First-principles data

Formula, Space group, Functional, Result
Hg3Se2S, Cm, HSE06, unit cell volume 339.4 Å³; number of atoms in the cell 12
CuSnSb, F-43m, AM05, unit cell volume (Z = 4) 269.9 Å³; volume per atom 22.49 Å³